DFT results

Calculations on AlIrSc2 (space group P4/mmm, tetragonal) with BEEF-vdW yield a unit-cell volume of 72.25 Å³ and a number of atoms in the cell of 4.
Calculations on PbGe7 (space group Pmm2) with r2SCAN meta-GGA yield a unit-cell volume (8 atoms) of 199.0 Å³ and a volume per atom of 24.88 Å³.
Calculations on Hf2SnGeO8 (space group Pmmn) with r2SCAN meta-GGA yield a volume of the unit cell of 278.2 Å³ and a number of atoms in the cell of 24.
With PET-OMAD-S (machine-learned potential), we obtain for rock-salt zinc telluride a unit cell volume of 181.3 Å³ and a number of formula units Z of 4.
Calculations on ordered Ga2Te1.5Se1.5 (space group P1, triclinic) with r2SCAN meta-GGA yield a cell volume V (10 atoms) of 289.4 Å³ and a volume per atom of 28.94 Å³.
With DFT (PBEsol), we obtain for zinc-blende gallium phosphide a volume of the conventional unit cell (Z = 4) of 160.8 Å³ and a volume per atom of 20.09 Å³.
Calculations on CeCuOSe (space group P4/nmm) with MACE-MPA-0 (machine-learned potential) yield a conventional cell volume (8 atoms) of 140.4 Å³.
With DFT (PBEsol), we obtain for TiSiC2 (space group P3m1) a unit-cell volume (8 atoms) of 92.82 Å³.
With SevenNet-0 (machine-learned potential), we obtain for CuFeSe2 (copper iron selenide) (space group P-42m, tetragonal) a unit cell volume of 166.4 Å³ and a number of atoms in the cell of 8.
Calculations on Ba3O6Sn2Sr (space group P-3m1, trigonal) with r2SCAN meta-GGA yield a cell volume V (12 atoms) of 240.6 Å³.
With PET-MAD-S 1.6 (machine-learned potential), we obtain for Pt2RhSc (space group P4/mmm, tetragonal) a volume of the unit cell of 61.78 Å³, a number of formula units Z of 1 and a volume per atom of 15.45 Å³.
Calculations on AlGaSb2 (space group P-4m2, tetragonal) with PBE+D3(BJ)-ATM yield a cell volume of 116.1 Å³ and a number of formula units Z of 1.
With r2SCAN meta-GGA, we obtain for CaCu5-type Cu5Sr a unit cell volume (6 atoms) of 93.90 Å³.
With r2SCAN meta-GGA, we obtain for SrMgMnN2 (space group P-3m1) a volume of the conventional unit cell (10 atoms) of 141.0 Å³ and a volume per atom of 14.10 Å³.
With DFT (PBE), we obtain for NaSb (space group P21/c, monoclinic) a cell volume (16 atoms) of 487.8 Å³ and a volume per atom of 30.49 Å³.
Calculations on ReS4W (space group P-6m2, hexagonal) with r2SCAN+D3(BJ) yield a cell volume of 107.7 Å³, a number of formula units Z of 1 and a volume per atom of 17.94 Å³.
With DFT (PBEsol), we obtain for Fe3Si (triiron silicide) (space group Pm-3m, cubic) a unit cell volume (Z = 1) of 43.80 Å³ and a volume per atom of 10.95 Å³.
Calculations on B5CCo2Y (space group Imm2, orthorhombic) with DFT (PBE) yield a unit cell volume (18 atoms) of 157.7 Å³.
With DFT (PBE), we obtain for Ba2YNbO6 (space group Fm-3m) a cell volume of 616.0 Å³ and a number of atoms in the cell of 40.
Calculations on Br6CaPa (space group C2/m, monoclinic) with r2SCAN+rVV10 yield a unit-cell volume (Z = 2) of 555.0 Å³.
Calculations on ordered Mg0.5Zn2.5Au2 (space group C2/m, monoclinic) with r2SCAN meta-GGA yield a unit cell volume of 319.2 Å³ and a number of atoms in the cell of 20.
With DFT (PBE), we obtain for AgSe3 (space group Im-3m, cubic) a cell volume of 173.1 Å³ and a number of atoms in the cell of 8.
With PBEsol+D3(BJ), we obtain for BaIn3Mg (space group I-4m2, tetragonal) a volume of the conventional unit cell of 270.3 Å³, a number of formula units Z of 2 and a volume per atom of 27.03 Å³.
Calculations on Cl4PoRb2 (space group I4/mmm, tetragonal) with r2SCAN+rVV10 yield a volume of the unit cell (Z = 2) of 467.3 Å³.
With r2SCAN meta-GGA, we obtain for Au7Si4Y3 (space group C2/m, monoclinic) a unit-cell volume (28 atoms) of 522.2 Å³.
With r2SCAN meta-GGA, we obtain for Cd3Mn2Te5 (space group I-4m2, tetragonal) a unit cell volume (20 atoms) of 673.0 Å³ and a volume per atom of 33.65 Å³.
Calculations on TaSeS (space group C2) with r2SCAN+rVV10 yield a unit cell volume (Z = 28) of 1825 Å³.
With r2SCAN+D3(BJ)-ATM, we obtain for ordered GaP0.25Sb0.75 (space group P-4m2, tetragonal) a unit-cell volume of 209.4 Å³ and a number of atoms in the cell of 8.
With SevenNet-0 (machine-learned potential), we obtain for AlCaCu2 (space group R3m, rhombohedral) a unit cell volume (hexagonal axes) of 236.6 Å³ and a number of atoms in the cell of 12.
Calculations on Ag6SnSb (space group Pmm2) with DFT (PBEsol) yield a cell volume V (8 atoms) of 147.1 Å³.
With MACE-MPA-0 (machine-learned potential), we obtain for C4NbSi4Sn (space group Imm2, orthorhombic) a unit cell volume (20 atoms) of 272.3 Å³ and a volume per atom of 13.61 Å³.
Calculations on Gd2C (digadolinium carbide) (space group R-3m, rhombohedral) with HSE06 hybrid DFT yield a unit-cell volume (hexagonal axes) of 215.6 Å³ and a number of atoms in the cell of 9.